Simulation summary

crystal  space group  functional  remark  result
BaLaMgSbO6  F-43m  r²SCAN shifted to the HSE06 gap  -  direct absorption edge (α = 10 μm⁻¹) 5.40 eV; 589 nm absorption coefficient due to k-conserving transitions 0.00 per μm; ideal PCE at 0.5 μm absorber thickness (direct transitions only) 0.0 %
BiAsN  C2/m  r²SCAN shifted to the HSE06 gap+SOC  The value of refractive_index_at_long_wavelengths lies beyond what a crystal can have, so it's doubtful; The value of electronic_permittivity lies beyond what a crystal can have, so it's doubtful  direct absorption edge (α = 10 μm⁻¹) 0.40 eV; 589 nm absorption coefficient due to k-conserving transitions 78 per μm; ideal PCE at 0.5 μm absorber thickness (direct transitions only) 2.9 %
Sr2ZnWO6  Fm-3m  r²SCAN shifted to the HSE06 gap  -  direct absorption edge (α = 10 μm⁻¹) 4.69 eV; 589 nm absorption coefficient due to k-conserving transitions 0.00 per μm; ideal PCE at 0.5 μm absorber thickness (direct transitions only) 0.0 %
Cs2Ag(CO3)2  C2/m  r²SCAN shifted to the HSE06 gap  -  direct absorption edge (α = 10 μm⁻¹) 1.82 eV; ideal PCE at 0.5 μm absorber thickness (direct transitions only) 25.4 %
Fr2NaGdF6  Fm-3m  r²SCAN shifted to the HSE06 gap  -  direct absorption edge (α = 10 μm⁻¹) 9.49 eV; 589 nm absorption coefficient due to k-conserving transitions 0.00 per μm; ideal PCE at 0.5 μm absorber thickness (direct transitions only) 0.0 %
Cs2TlGaF6  Fm-3m  r²SCAN shifted to the HSE06 gap+SOC  -  direct absorption edge (α = 10 μm⁻¹) 6.13 eV; 589 nm absorption coefficient due to k-conserving transitions 0.00 per μm; ideal PCE at 0.5 μm absorber thickness (direct transitions only) 0.0 %
Ho2(CO3)3  I213  r²SCAN shifted to the HSE06 gap  -  direct absorption edge (α = 10 μm⁻¹) 8.10 eV; 589 nm absorption coefficient due to k-conserving transitions 0.00 per μm; ideal PCE at 0.5 μm absorber thickness (direct transitions only) 0.0 %
AlPuO3  Pm-3m  r²SCAN shifted to the HSE06 gap  -  direct absorption edge (α = 10 μm⁻¹) 2.86 eV; 589 nm absorption coefficient due to k-conserving transitions 0.00 per μm; ideal PCE at 0.5 μm absorber thickness (direct transitions only) 6.3 %
CsTlRuCl6  P312  r²SCAN+rVV10 shifted to the HSE06 gap  -  direct absorption edge (α = 10 μm⁻¹) 1.45 eV
Ba2GaNbO6  Fm-3m  r²SCAN shifted to the HSE06 gap  -  direct absorption edge (α = 10 μm⁻¹) 5.22 eV; 589 nm absorption coefficient due to k-conserving transitions 0.00 per μm; ideal PCE at 0.5 μm absorber thickness (direct transitions only) 0.0 %
Sn2ClF3  P213  r²SCAN shifted to the HSE06 gap  -  direct absorption edge (α = 10 μm⁻¹) 4.68 eV; 589 nm absorption coefficient due to k-conserving transitions 0.00 per μm; ideal PCE at 0.5 μm absorber thickness (direct transitions only) 0.0 %
Ra2Po3  P-1  r²SCAN+rVV10 shifted to the HSE06 gap  -  direct absorption edge (α = 10 μm⁻¹) 1.53 eV; ideal PCE at 0.5 μm absorber thickness (direct transitions only) 24.9 %
KTaO3  Pm-3m  r²SCAN shifted to the HSE06 gap  -  direct absorption edge (α = 10 μm⁻¹) 4.46 eV; 589 nm absorption coefficient due to k-conserving transitions 0.00 per μm; ideal PCE at 0.5 μm absorber thickness (direct transitions only) 0.0 %
ThO2  Fm-3m  r²SCAN shifted to the HSE06 gap  -  direct absorption edge (α = 10 μm⁻¹) 7.01 eV; 589 nm absorption coefficient due to k-conserving transitions 0.00 per μm; ideal PCE at 0.5 μm absorber thickness (direct transitions only) 0.0 %
LaIrF6  Fm-3m  r²SCAN shifted to the HSE06 gap  -  direct absorption edge (α = 10 μm⁻¹) 5.45 eV; 589 nm absorption coefficient due to k-conserving transitions 0.00 per μm; ideal PCE at 0.5 μm absorber thickness (direct transitions only) 0.0 %
Cs2LiLaAt6  Fm-3m  r²SCAN+rVV10 shifted to the HSE06 gap  -  direct absorption edge (α = 10 μm⁻¹) 3.98 eV; 589 nm absorption coefficient due to k-conserving transitions 0.00 per μm; ideal PCE at 0.5 μm absorber thickness (direct transitions only) 0.7 %
Rb4LiCu3F12  I4/mmm  r²SCAN shifted to the HSE06 gap  -  direct absorption edge (α = 10 μm⁻¹) 1.68 eV; ideal PCE at 0.5 μm absorber thickness (direct transitions only) 29.7 %
Ba2InPaO6  Fm-3m  r²SCAN shifted to the HSE06 gap+SOC  -  direct absorption edge (α = 10 μm⁻¹) 6.34 eV; 589 nm absorption coefficient due to k-conserving transitions 0.00 per μm; ideal PCE at 0.5 μm absorber thickness (direct transitions only) 0.0 %
K6MnF8  Fm-3m  r²SCAN+U shifted to the HSE06 gap  -  direct absorption edge (α = 10 μm⁻¹) 8.54 eV; 589 nm absorption coefficient due to k-conserving transitions 0.00 per μm; ideal PCE at 0.5 μm absorber thickness (direct transitions only) 0.0 %
LiBC4N4  P-43m  r²SCAN shifted to the HSE06 gap  -  direct absorption edge (α = 10 μm⁻¹) 8.16 eV; 589 nm absorption coefficient due to k-conserving transitions 0.00 per μm; ideal PCE at 0.5 μm absorber thickness (direct transitions only) 0.0 %
Cs2TlAlF6  Fm-3m  r²SCAN shifted to the HSE06 gap  -  direct absorption edge (α = 10 μm⁻¹) 7.02 eV; 589 nm absorption coefficient due to k-conserving transitions 0.00 per μm; ideal PCE at 0.5 μm absorber thickness (direct transitions only) 0.0 %
K2CdMnCl6  Fm-3m  r²SCAN+U+rVV10 shifted to the HSE06 gap  -  direct absorption edge (α = 10 μm⁻¹) 5.08 eV; 589 nm absorption coefficient due to k-conserving transitions 0.00 per μm; ideal PCE at 0.5 μm absorber thickness (direct transitions only) 0.1 %
SrAg(CO3)2  C2/c  r²SCAN shifted to the HSE06 gap  -  direct absorption edge (α = 10 μm⁻¹) 1.49 eV; ideal PCE at 0.5 μm absorber thickness (direct transitions only) 29.4 %